DFT (r2SCAN) run on beta-gallium oxide, indium–sulfur defect pair (In_Ga–S_O) (remark: In_Ga–S_O(+4) may not be converged) finished: metastable transition level above valence band (+4/+3) = 0.64 eV